{"formula": "HoAs (100) (Fm-3m)/MgO (100) (Fm-3m) junction, fit 2", "xc": "r2SCAN+rVV10", "shortest nearest-neighbour distance across the interface [Å]": 2.30, "interface dipole potential step ΔV [eV]": 0.873}
{"formula": "Si (111) (Fd-3m)/BaBr2 (101) (Pnma) junction", "xc": "r2SCAN+rVV10", "shortest nearest-neighbour distance across the interface [Å]": 2.39}
{"formula": "Pmmn CuTe(001) on I4/mmm Bi2O2Se(101)", "xc": "r2SCAN+rVV10", "shortest nearest-neighbour distance across the interface [Å]": 3.32, "interface dipole potential step ΔV [eV]": 0.12}
{"formula": "LaRh2 (110) (Fd-3m)/HfGeTe4 (010) (Cmc2_1) junction", "xc": "r2SCAN+rVV10", "shortest nearest-neighbour distance across the interface [Å]": 2.50, "interface dipole potential step ΔV [eV]": -0.464}
{"formula": "V3Sb (100) (Pm-3n)/ScN (100) (Fm-3m) junction", "xc": "r2SCAN+rVV10", "shortest nearest-neighbour distance across the interface [Å]": 1.91, "interface dipole potential step ΔV [eV]": 0.17}
{"formula": "Cu (100) (Fm-3m)/CaBr2 (100) (Pnnm) junction, fit 4", "xc": "r2SCAN+rVV10", "shortest nearest-neighbour distance across the interface [Å]": 2.48, "interface dipole potential step ΔV [eV]": -0.784}
{"formula": "P-6m2 WC(11-20) on P4/mbm KAlF4(001)", "xc": "r2SCAN+rVV10", "shortest nearest-neighbour distance across the interface [Å]": 2.89, "interface dipole potential step ΔV [eV]": 1.84}
{"formula": "P-3m1 SnS2(0001) on Fd-3m Si(111)", "xc": "r2SCAN+rVV10", "shortest nearest-neighbour distance across the interface [Å]": 2.15}
{"formula": "SiO2 (10-10) (P3_221)/RuAs2 (010) (Pnnm) junction", "xc": "r2SCAN+rVV10", "shortest nearest-neighbour distance across the interface [Å]": 2.11}
{"formula": "ScB12 (110) (Fm-3m)/AlSb (110) (F-43m) junction", "xc": "r2SCAN+rVV10", "shortest nearest-neighbour distance across the interface [Å]": 2.09, "interface dipole potential step ΔV [eV]": 0.17}
{"formula": "Pnma Ni2Si(100) on Pnma BaSi2O5(100)", "xc": "r2SCAN+rVV10", "shortest nearest-neighbour distance across the interface [Å]": 2.02, "interface dipole potential step ΔV [eV]": 2.70}
{"formula": "YB12 (110) (Fm-3m)/BeSe (110) (F-43m) junction", "xc": "r2SCAN+rVV10", "shortest nearest-neighbour distance across the interface [Å]": 1.97, "interface dipole potential step ΔV [eV]": 0.99}
{"formula": "In (110) (I4/mmm)/CdO (100) (Fm-3m) junction, fit 2", "xc": "r2SCAN+rVV10", "shortest nearest-neighbour distance across the interface [Å]": 2.39, "interface dipole potential step ΔV [eV]": 0.393}
{"formula": "Nb (100) (Im-3m)/NbP (001) (I4_1md) junction, fit 2", "xc": "r2SCAN+rVV10", "shortest nearest-neighbour distance across the interface [Å]": 2.67}
{"formula": "In (001) (I4/mmm)/BaBr2 (100) (Pnma) junction", "xc": "r2SCAN+rVV10", "shortest nearest-neighbour distance across the interface [Å]": 3.06, "interface dipole potential step ΔV [eV]": -0.229}
{"formula": "VNi3 (101) (I4/mmm)/B6As (10-11) (R-3m) junction", "xc": "r2SCAN+rVV10", "shortest nearest-neighbour distance across the interface [Å]": 1.92, "interface dipole potential step ΔV [eV]": -0.742}